DFT results

With r²SCAN+rVV10, we obtain for tetragonal Ag2 Sn1 Te4 Zn1 in I-42m a R at λ = 450 nm of 33 %, a R at λ = 550 nm of 28 %, a R at λ = 633 nm of 28 % and a R at λ = 650 nm of 28 %.